Q: What does DFT-r2SCAN give for Sc3Mg4Al in Immm?
A: The ħω_max is 38 meV.

Task: estimate the DFT-r2SCAN result for ScGe2 in I41/amd.
Answer: ħω_max 34 meV

Task: estimate the DFT-r2SCAN result for hexagonal MgB2.
Answer: ħω_max 100 meV

Q: What does DFT-r2SCAN give for SrLaAgSi3 in Fmmm?
A: The ħω_max is 55 meV.

Q: What does DFT-r2SCAN give for InRh4Sc3 in R-3m?
A: The ħω_max is 38 meV.